Computed values

Compound, Symmetry, System, Theory, Result
Hf2Pd, I4/mmm, -0.5% biaxial strain in the (001) plane, SevenNet-0 (machine-learned potential), E(ε) − E(0) 0.375 meV atom⁻¹; average in-plane stress (σ_xx + σ_yy)/2 (tensile > 0) -0.605 GPa
HfSe2, -, "sheet, +1% biaxial strain in its plane", BLYP, E(ε) − E(0) 2.385 meV atom⁻¹; average in-plane stress (tensile positive) 0.970 N/m